Simulation summary

When the (11-20) facet of K4CdBi2 in R-3m (slab thickness = 9.1 Å) is calculated with LDA (remark: doubtful: it includes the strain energy of another functional's geometry), the surface formation energy is 0.27 J/m2.

When the (0001) facet of Sb8Te3 in R-3m is calculated with r²SCAN+rVV10, the surface formation energy is 0.21 J/m2.

When the (001) facet of Sc3NiSi3 in C2/m (ScSi termination above Sc) is calculated with r2SCAN, the surface formation energy is 1.54 J/m2.

We ran r2SCAN on the (001) facet of MgBeC in P4/nmm and found that its surface formation energy is 0.98 J/m2.

When the (010) facet of Pt5Cu7 in C2/m (slab thickness = 4.0 Å) is calculated with r2SCAN, the surface formation energy is 1.85 J/m2.

When the (010) facet of Hg2CdS3 in Cc is calculated with r²SCAN+rVV10 (remark: perhaps lowered by a distortion), the surface formation energy is 0.45 J/m2.

We ran r2SCAN on the (010) facet of KLi3PbO4 in P-1 (K termination above O) and found that its surface formation energy is 0.54 J/m2.

We ran r2SCAN on the (10-11) facet of Zr3Pt4 in R-3 (a half-occupied layer of Zr2Pt termination above Pt) and found that its surface formation energy is 1.93 J/m2.

We ran r2SCAN on the (102) facet of ZnGa2SnN4 in I-42m and found that its surface formation energy is 1.86 J/m2.

When the (11-20) surface of SnSi3C in R3m (7.4 Å film) is calculated with r²SCAN+SOC (remark: doubtful: it includes the strain energy of another functional's geometry), the surface formation energy is 0.84 J/m2.

When the (103) surface of Ti2RuIr2GeSi in I212121 is calculated with r2SCAN (remark: may be polar), the surface formation energy is 2.34 J/m2.

We ran r2SCAN on the (321) facet of CsAg in Pm-3m and found that its surface formation energy is 0.09 J/m2.

We ran r2SCAN on the (01-15) facet of MgZr2CN2 in R3m (remark: may be polar) and found that its surface formation energy is 1.54 J/m2.

We ran r²SCAN+rVV10 on the (110) surface of RbAuTe2 in P4/mbm and found that its surface formation energy is 0.31 J/m2.

When the (11-20) surface of NaTbS2 in R-3m (4.0 Å film) is calculated with PBEsol+SOC, the surface formation energy is 0.74 J/m2.

When the (110) surface of MnCu2In in Fm-3m (6.5 Å film) is calculated with AM05, the surface formation energy is 1.59 J/m2.

When the (01-15) facet of SrSn3Te4 in R-3m is calculated with r²SCAN+rVV10, the surface formation energy is 0.37 J/m2.

When the (20-21) facet of calcium pyroniobate (Ca2Nb2O7) in P-31m is calculated with r2SCAN, the surface formation energy is 0.57 J/m2.

When the (10-1) surface of LiBaBO3 in P21/c is calculated with r2SCAN, the surface formation energy is 0.44 J/m2.

We ran r2SCAN on the (001) facet of orthorhombic calcium metagermanate perovskite and found that its surface formation energy is 1.33 J/m2.

We ran r2SCAN on the (11-20) facet of FrPbCO3F in P-6m2 (slab thickness = 5.4 Å) and found that its surface formation energy is 0.18 J/m2.

When the (001) facet of BaYCuFeO5 in P4mm is calculated with r²SCAN+U (remark: may be polar), the surface formation energy is 1.23 J/m2.

We ran r2SCAN on the (100) facet of NbVP in Pnma (P termination above V) and found that its surface formation energy is 2.39 J/m2.

When the (10-11) facet of iron(II) orthosilicate (Fe2SiO4) in R3m is calculated with r2SCAN (remark: may be polar), the surface formation energy is 1.52 J/m2.

When the (112) facet of Pd6CuSb in C2/m is calculated with r2SCAN, the surface formation energy is 1.31 J/m2.

We ran r2SCAN on the (10-11) facet of FeCoSi2 in R3 and found that its surface formation energy is 2.35 J/m2.

When the (310) surface of TaNb4Fe4P4 in I4/m is calculated with r2SCAN, the surface formation energy is 2.29 J/m2.

When the (021) surface of Pb4Zr3TiO12 in Pm is calculated with r2SCAN, the surface formation energy is 0.99 J/m2.

We ran r2SCAN on the (114) facet of PaMn2Ga2 in I4/mmm and found that its surface formation energy is 2.04 J/m2.

When the (10-1) facet of LaCeBr4 in P2/m (a half-occupied layer of Br termination above a half-occupied layer of Ce, a half-occupied layer of Br and LaBr2) is calculated with r²SCAN+rVV10, the surface formation energy is 0.25 J/m2.

When the (110) surface of HfBe in Cmcm (ending in Hf over Be) is calculated with r2SCAN, the surface formation energy is 2.36 J/m2.

We ran r2SCAN on the (0001) surface of Zr5Cd4PbB8 in P-6m2 (remark: perhaps lowered by a distortion) and found that its surface formation energy is 0.27 J/m2.